DFT results

| crystal | symmetry | functional | remark | result |
|---|---|---|---|---|
| Fe₃Ag₃O₄ | R3̄m, rhombohedral | r2SCAN meta-GGA | not the ground state | unit-cell volume (hexagonal axes, Z = 3) 471.9 Å³ |
| molybdenum (Mo) | Fm3̄m, cubic | DFT (PBEsol) | - | unit-cell volume (4 atoms) 62.04 Å³ |